δ′-LiAl3 (space group Pm-3m) by rVV10 → ΔH_f -0.10 eV atom⁻¹
tetragonal MgZrN2 (space group I41/amd) by GGA-PBEsol → ΔH_f -1.50 eV atom⁻¹